Q: What does DFT (r2SCAN) give for a neutral sulfur vacancy (site 1 of 4) in a sheet of Hf3PtS8 (36 atoms per supercell, pure elements as reference)?
A: The ΔE_f is 1.9 eV.

Q: What does DFT (LDA) give for a neutral arsenic vacancy (site 2 of 4) in GaAl3As4 [R3m] (-2% equibiaxial strain in (0001) ∥ cubic {111}, supercell size: 32 atoms, pure elemental reservoirs) (remark: doubtful: it includes the strain energy of another functional's geometry)?
A: The ΔE_f is 3.8 eV.